Calculated properties

amorphous HfAl2O5, Ta on Hf's site / HSE06 (remark: this method missed its lab check; a learned potential made the glass) / σ of the vertical level E − E_V over sites, q = +1 → 0 0.25 eV / σ of the vertical level E − E_V over sites, q = 0 → +1 0.12 eV / σ of the vertical level E − E_V over sites, q = -1 → 0 0.53 eV
N57.14Si42.86 glass, point defect C(N) / HSE06 (remark: this method missed its lab check in oxides; a learned potential made the glass; only 2 of 6 sites gave a value) / σ of the vertical level E − E_V over sites, q = +1 → +2 0.34 eV / σ of the vertical level E − E_V over sites, q = 0 → +1 0.59 eV
O66.67Hf16.67Si16.67 glass, point defect Ge(Hf) / HSE06 (remark: this method missed its lab check; a learned potential made the glass; only 3 of 6 sites gave a value) / σ of the vertical level E − E_V over sites, q = 0 → -1 0.12 eV
O60La20Al20 glass, point defect Ti(i) / HSE06 (remark: this method missed its lab check; a learned potential made the glass) / σ of the vertical level E − E_V over sites, q = +4 → +3 0.17 eV / σ of the vertical level E − E_V over sites, q = +3 → +4 0.38 eV / σ of the vertical level E − E_V over sites, q = +2 → +3 0.35 eV / σ of the vertical level E − E_V over sites, q = +1 → +2 0.40 eV / σ of the vertical level E − E_V over sites, q = 0 → +1 0.38 eV